| Crystal | Space group | Case | Functional | Adsorption energy of CO by r2SCAN [eV] | Adsorption energy of COOH by r2SCAN [eV] | Adsorption energy of CO less that of COOH by r2SCAN [eV] |
|---|---|---|---|---|---|---|
| PdGeSb | P2_1/c, #14 | (100) face | DFT-r2SCAN | -0.73 | -0.33 | -0.40 |